Calculated properties

Li2 O5 Ti2 (Ccc2, orthorhombic) was studied in HSE06 hybrid DFT, where its volume of the conventional unit cell (36 atoms) equals 496.8 Å³.
Within r2SCAN meta-GGA, β-TeO3 is found to have a volume of the conventional unit cell (hexagonal axes, 24 atoms) of 277.0 Å³.